* ordered K0.5Na0.5MnCl3 in C2/c: HSE06 calculated least direct gap 5.56 eV
* RbCu(CO3)2 in R-3: r2SCAN formation energy -1.36 eV per atom
* Sc4Ti3SnO14 in R-3m: r2SCAN density 4.59 g/cm³, cohesive energy 6.60 eV/atom
* Si-Ca-O-N glass (cation ratio Si:Ca = 89:11, N/(N+O) = 0.27): r2SCAN+rVV10 (remark: a learned potential made the glass) Cahill-Pohl minimum thermal conductivity at 300 K 1.2 W/(m K), Cahill-Pohl minimum thermal conductivity at high temperature 1.5 W/(m K), longitudinal speed of sound 6.85 km/s, transverse speed of sound 4.04 km/s
* Ca2YIn2 in Pnma: r2SCAN field gradient Vzz (Y) 1.51 ×10²¹ V/m², field gradient's asymmetry (Y) 0.60
* BaMoO4 in I41/amd: r2SCAN electronic permittivity 2.99, ionic permittivity 4.15, refractive index 1.73, birefringence 0.114, reflectance below the gap 0.071, electronic polarisability 10.9 Å³ per formula unit
* NiWO(PO4)2 in Pnma: r2SCAN+U sizes of spin moments (with spin-orbit coupling, Ni) 1.71 μB, net spin moment (with spin-orbit coupling) 2.00 μB per formula unit
* SrAu2P4 in Fddd, calculated at 300 K: r2SCAN lattice thermal conductivity within one 100 nm grain (a) 2.9 W/(m K), lattice thermal conductivity within one 100 nm grain (b) 3.1 W/(m K), lattice thermal conductivity within one 100 nm grain (c) 0.50 W/(m K)
* Li4Sc3SbS8 in R-3m: HSE06 calculated band gap 1.79 eV
* SrAg2TeO6 in P2_1/c: r2SCAN volume 13.6 Å³ per atom
* SrCr2PaO8 in I-4m2: r2SCAN+U magnetisation 0.070 T
* AuCuS in Cmcm, fixed AgCuS cell: HSE06 calculated smallest direct gap 1.327 eV
* bismuth oxysulfide (Bi2O2S) in Pnnm, S-site vacancy (VS), in the growth limit that most favours this defect: r2SCAN with HSE06 band edges (remark: further charges may be stable) formation energy with Fermi level at valence band top (charge +2) -1.98 eV, formation energy with Fermi level at valence band top (charge +1) -0.41 eV, formation energy with Fermi level at valence band top (charge 0) 1.17 eV
* LaCuNiGe2 in I-4m2: WC formation energy -0.66 eV per atom
* Y2Zr4Zn3N3 in C2/c: r2SCAN mean Bader basin volume (Y) 16.1 Å³, mean Bader basin volume (Zr) 14.7 Å³, mean Bader basin volume (Zn) 24.0 Å³, mean Bader basin volume (N) 13.3 Å³
* CaCoSi3 in I4mm: r2SCAN states at the Fermi level 0.39 per eV per atom